At the r2SCAN level, Na2HPO4·H2O [P-1] (at a temperature of 300 K) shows a median free path (heat carriers) of 8.2 nm, a median speed (heat carriers) of 2.7 km/s and a median lifetime (heat carriers) of 2.7 ps.
At the r2SCAN+rVV10 level, CsIn7S9 [Pmmn] (at 600 K) shows a median free path (heat carriers) of 3.8 nm, a median speed (heat carriers) of 1.5 km/s and a median lifetime (heat carriers) of 3.1 ps.
At the r2SCAN+U level, vanadium(IV) oxide [C2/c] (at a temperature of 600 K) shows a median free path (heat carriers) of 16 nm, a median speed (heat carriers) of 3.5 km/s and a median lifetime (heat carriers) of 4.2 ps.
According to r2SCAN, LiBO2 [I-42d] (at 300 K) has a median free path (heat carriers) of 72 nm, a median speed (heat carriers) of 6.5 km/s and a median lifetime (heat carriers) of 10 ps.